- InY₃O₆ in R3: HSEsol conduction-band effective mass 0.43 mₑ
- GaZn₂PtBa in Imm2: r2SCAN ε′(633 nm) -12, imaginary permittivity ε″ at 633 nm 18
- Bi₃InZr₅ in P6₃/mcm: r2SCAN density of states at the Fermi energy 0.41 per eV per atom
- Os₂AcCaN₄ in I4/mmm: r2SCAN D(E_F) with spin-orbit interaction 0.29 per eV per atom